Na₂Mg₂SbBi (space group P4mm, No. 99) / GGA-PBEsol / cell volume 166.5 Å³ / number of formula units Z 1
C₃Si₃N₈ (space group R3̄m, No. 166) / PET-MAD-S 1.6+D3(BJ) (machine-learned potential) / cell volume (hexagonal axes, Z = 3) 284.7 Å³
AuAlSeS (space group Cm, No. 8) / SG4 / cell volume 493.7 Å³ / number of formula units Z 6
InGa2AlO6 (space group R3) / SevenNet-0 (machine-learned potential) / cell volume (hexagonal axes) 314.8 Å³ / number of formula units Z 3
KPbTa₂O₆ (space group Fm3̄m, No. 225) / MS2 / cell volume 517.3 Å³ / number of formula units Z 4 / volume per atom 12.93 Å³
MgVO2 (space group R-3m) / r²SCAN / cell volume (hexagonal axes, 12 atoms) 114.4 Å³ / volume per atom 9.530 Å³
Lu₄Pd₃PtBi₄ (space group P4̄3m, No. 215) / GGA-PBEsol / cell volume (Z = 1) 282.8 Å³ / volume per atom 23.56 Å³
CaAu2O4 (space group I41/amd) / r²SCAN+U / cell volume 472.9 Å³ / number of atoms in the cell 28
Hf₂BiAs (space group R3̄m, No. 166) / r²SCAN / cell volume (hexagonal axes, Z = 3) 272.3 Å³
C3H5N9 (space group P-1) / rVV10 / cell volume (34 atoms) 329.5 Å³ / volume per atom 9.692 Å³
BaBe2N2 (space group I4/mcm) / r²SCAN+rVV10 / cell volume 266.6 Å³ / number of formula units Z 4 / volume per atom 13.33 Å³
Ta4Nb3W (space group P4/mmm) / GGA-PBEsol / cell volume 138.3 Å³ / number of formula units Z 1
molybdenum diselenide (MoSe₂) (space group P3̄m1, No. 164) / GGA-PBEsol / cell volume 60.01 Å³ / number of atoms in the cell 3
Ga₃AlP₄ (space group P3m1, No. 156) / LDA / cell volume 157.6 Å³ / number of formula units Z 1
Cu2GaAlTe4 (space group I-4) / HSE06 / cell volume 442.7 Å³ / number of formula units Z 2
NaBeH₃ (space group Pnma, No. 62) / r²SCAN / cell volume (20 atoms) 203.8 Å³
KSc₂InSe₄ (space group C2/m, No. 12) / r²SCAN+rVV10 / cell volume (Z = 2) 405.0 Å³
Sc2GaAl3N6 (space group Cm) / PET-OMAD-S+D3(BJ) (machine-learned potential) / cell volume 223.8 Å³ / number of atoms in the cell 24 / volume per atom 9.325 Å³
SrAg₂P (space group I4̄m2, No. 119) / PET-OMat-S (machine-learned potential) / cell volume 195.0 Å³ / number of formula units Z 2
LiAgO₂ (space group C2/m, No. 12) / r²SCAN+rVV10 / cell volume (8 atoms) 84.80 Å³
Hf₃ZrTi₂N₆ (space group C2/m, No. 12) / r²SCAN / cell volume (Z = 2) 264.8 Å³
Li₆SbO₅I (space group F4̄3m, No. 216) / WC / cell volume 679.2 Å³ / number of atoms in the cell 52 / volume per atom 13.06 Å³
ZnHgSSe (space group P3m1, No. 156) / GGA-PBEsol / cell volume (4 atoms) 95.26 Å³
BaCa₂ScO₄F (space group I4/mcm, No. 140) / GGA-PBEsol / cell volume (Z = 4) 511.4 Å³ / volume per atom 14.21 Å³